{"compound": "Bi2SnPd7P2", "space_group": "I4/mmm", "method": "r2SCAN meta-GGA", "elastic constant (C11) [GPa]": 160, "elastic constant (C12) [GPa]": 115, "elastic constant (C13) [GPa]": 82.2, "elastic constant (C33) [GPa]": 177, "elastic constant (C44) [GPa]": 28.1, "elastic constant (C66) [GPa]": 68.4}
{"compound": "half-Heusler LiZnAs", "space_group": "F-43m", "method": "r2SCAN meta-GGA", "elastic constant (C11) [GPa]": 115, "elastic constant (C12) [GPa]": 34.1, "elastic constant (C44) [GPa]": 51.7}